CsHoBeS3 [Cmcm] by HSE06 (remark: 4f levels left out) → computed direct band gap 3.59 eV
La2MnO5 [P21/c] by r2SCAN+U → mean La Bader volume 17.4 Å³, mean Mn Bader volume 6.6 Å³, mean O Bader volume 11.8 Å³